crystal	space group	functional	remark	result
arsenic(III) fluoride	Cmcm	rVV10	doubtful: it relaxed to a cell whose proportions differ from the given one's by over 8%	unit-cell volume 219.0 Å³; number of formula units Z 4
Sc₃InGa₂N₆	Cm	MACE-MPA-0 (machine-learned potential)	-	unit-cell volume (24 atoms) 265.8 Å³
YAgSeS	Cm	DFT-LDA	-	unit-cell volume 362.9 Å³; number of atoms in the cell 16
MgInH5	Immm	DFT (r2SCAN)	-	unit-cell volume (Z = 2) 167.8 Å³; volume per atom 11.98 Å³
cadmium silicon phosphide	P3m1	DFT-LDA	-	unit-cell volume (Z = 1) 83.68 Å³; volume per atom 20.92 Å³
Cd₉Te₇Se₂	P4̄m2	r²SCAN+rVV10	-	unit-cell volume (72 atoms) 2393 Å³
Mg₂ZrTiO₆	I4mm	MACE-MPA-0 (machine-learned potential)	-	unit-cell volume 289.8 Å³; number of formula units Z 2
Pd₂Pt₄Ge₃	Amm2	DFT (PBEsol)	-	unit-cell volume 271.2 Å³; number of atoms in the cell 18